PBEsol+DMFT at 600 K, paramagnetic predicts that Fe3(SO4)4·2H2O (P2_1/c, monoclinic) has a largest DMFT instantaneous on-site magnetic moment (z component) of 4.78 μB and a largest PM-state long-lived site magnetic moment along one axis calculated with DMFT of 4.75 μB.